Simulation summary

* MgCo4Zn8 (I4/mmm): r2SCAN meta-GGA saturation magnetic polarisation Js 0.37 T, spin polarization at EF 14 %
* MnV2TeO7 (P-1, triclinic): r²SCAN+U saturation magnetic polarisation Js 0.56 T
* MnFeZn (I4mm, tetragonal): r2SCAN meta-GGA saturation magnetic polarisation Js 1.84 T, spin polarization at EF -35 %
* C9H12CuN2O7 (P-1, triclinic): r²SCAN+rVV10 saturation magnetic polarisation Js 0.041 T
* Rb4Ce3PuSe8 (R-3m, rhombohedral): r²SCAN+rVV10 saturation magnetic polarisation Js 0.13 T
* LiTl2VCl5 (Cmc2_1, orthorhombic): r²SCAN+U+rVV10 saturation magnetic polarisation Js 0.16 T
* Hg3NpSe2Cl6 (C2/m, monoclinic): r²SCAN+U saturation magnetic polarisation Js 0.098 T
* Ti5O9 (P-1): r2SCAN meta-GGA saturation magnetic polarisation Js 0.16 T, spin polarization at EF 96 %